DFT results

According to r2SCAN+U, monoclinic Sr$_{10}$Cu$_{5}$WMo$_{4}$O$_{30}$ in C2/m has a net magnetization of 0.00 μB/atom.

According to r2SCAN+rVV10, amorphous Zn53Si28W19 oxide (remark: a learned potential made the glass) has a mass density (ρ) of 4.857 g/cm^3, a Young's modulus (Y) of 62.511 GPa, an average cation coordination of 4.315, a bond length (mean) of 1.860 Å and a per-atom formation energy of -2.198 eV/atom.